* rhodium oxyhydroxide [R3m, No. 160]: r²SCAN+rVV10 unit cell volume (hexagonal axes, 12 atoms) 110.0 Å³
* alluaudite-type NaCdIn2(PO4)3: r²SCAN+rVV10 unit cell volume (Z = 4) 961.4 Å³
* Ga5AlP6 [Cm, No. 8]: PET-OMat-S (machine-learned potential) unit cell volume 501.6 Å³, number of formula units Z 2
* Nd5Ge3C [P6_3/mcm, No. 193]: DFT-r2SCAN unit cell volume (18 atoms) 458.8 Å³
* PbSi5Ge5C [Cm, No. 8]: revPBE unit cell volume (Z = 2) 528.9 Å³
* ZnHg3SSe2Te [Pmm2]: DFT-PBEsol unit cell volume 218.5 Å³, number of atoms in the cell 8
* Cu4AgSn [C2]: DFT-PBEsol unit cell volume (12 atoms) 166.9 Å³, volume per atom 13.90 Å³
* Li2CaAg2Sb2 [R-3m, No. 166]: PET-OMAD-S (machine-learned potential) unit cell volume (hexagonal axes, Z = 3) 442.0 Å³
* Ba2BN2Cl [I4132]: DFT-r2SCAN unit cell volume 3204 Å³, number of atoms in the cell 144
* AlVGe2 [R3m, No. 160]: DFT (LDA) unit cell volume (hexagonal axes) 209.2 Å³, number of atoms in the cell 12, volume per atom 17.43 Å³
* B33 HfPt [Cmcm, No. 63]: r²SCAN-L unit cell volume 151.2 Å³, number of atoms in the cell 8, volume per atom 18.90 Å³
* alpha-UB2C: PET-OMat-S (machine-learned potential) unit cell volume 85.91 Å³, number of formula units Z 2, volume per atom 10.74 Å³
* Ca2LiIn3Al4 [P-4m2, No. 115]: DFT-PBEsol unit cell volume (10 atoms) 226.6 Å³
* MgHgTe2 [Cm, No. 8]: DFT-r2SCAN unit cell volume 553.8 Å³, number of formula units Z 4
* M'-erbium tantalate: DFT-r2SCAN unit cell volume (Z = 2) 143.5 Å³
* MoCuZn [P4mm, No. 99]: MS1 unit cell volume 80.94 Å³, number of atoms in the cell 6, volume per atom 13.49 Å³